Calculated properties

| compound | symmetry | theory | remark | result |
|---|---|---|---|---|
| orthorhombic intermetallic ThPtAl | Pnma | r2SCAN meta-GGA | - | unit cell volume 256.2 Å³; number of formula units Z 4 |
| orthorhombic intermetallic TiCu | Pmma | r2SCAN meta-GGA | doubtful: it relaxed to a cell whose proportions differ from the given one's by over 8% | unit cell volume 57.02 Å³; number of atoms in the cell 4 |
| trigonal Mg2GaTe2I3 | P3m1 | r²SCAN+rVV10 | - | unit cell volume 262.2 Å³; number of formula units Z 1 |
| trigonal hafnium zirconium carbide Hf2ZrC3 | P-3m1 | DFT (PBEsol) | - | unit cell volume (Z = 1) 74.32 Å³ |
| BaIrIn2 | Cmcm | r2SCAN meta-GGA | - | unit cell volume 421.4 Å³; number of atoms in the cell 16 |
| monoclinic intermetallic La2Ru2Al3 | C2/m | r2SCAN meta-GGA | - | unit cell volume 290.9 Å³; number of atoms in the cell 14 |
| orthorhombic Sn4TeSe3 | Pmn21 | r²SCAN+rVV10 | - | unit cell volume 466.6 Å³; number of formula units Z 2; volume per atom 29.16 Å³ |
| orthorhombic yttrium scandium aluminum nitride Y2Sc2AlN5 | Immm | PET-OMat-S (machine-learned potential) | - | unit cell volume (20 atoms) 248.0 Å³ |
| tetragonal intermetallic MgZrRuRh | P-42m | HSEsol+SOC | - | unit cell volume (16 atoms) 248.8 Å³; volume per atom 15.55 Å³ |
| MnGeAs2 | I-42d | rVV10 | - | unit cell volume 383.5 Å³; number of formula units Z 4; volume per atom 23.97 Å³ |
| orthorhombic intermetallic La3MgCu3 | Cmcm | r2SCAN meta-GGA | - | unit cell volume (28 atoms) 676.8 Å³ |
| hexagonal calcium oxide CaO | P63mc | DFT (PBEsol) | - | unit cell volume 138.5 Å³; number of formula units Z 4; volume per atom 17.31 Å³ |